Calculated properties

Compound	Space group	Method	Result
PdCuY2	Fm-3m	DFT-PBEsol	conventional cell volume 327.6 Å³; number of atoms in the cell 16
Bi4Sr9Ba3I4Br8	C2	hybrid DFT (HSE06)	conventional cell volume 2420 Å³; number of formula units Z 2
Nb2Ta2C3S2	R3m	r2SCAN+D4	conventional cell volume (hexagonal axes) 370.7 Å³; number of formula units Z 3
Rb(HF)(H2PO4)	Pna21	DFT (r2SCAN)	conventional cell volume (40 atoms) 499.6 Å³; volume per atom 12.49 Å³
KTiSe2	C2/c	PET-OMat-S (machine-learned potential)	conventional cell volume (16 atoms) 519.1 Å³; volume per atom 32.44 Å³
Heusler InAu2Ce	-	DFT-PBEsol	conventional cell volume 343.2 Å³; number of formula units Z 4
ScTiB2O6	P21/c	hybrid DFT (HSE06)	conventional cell volume 194.0 Å³; number of formula units Z 2
fluorite-type SrCl2	-	DFT (r2SCAN)	conventional cell volume (12 atoms) 342.0 Å³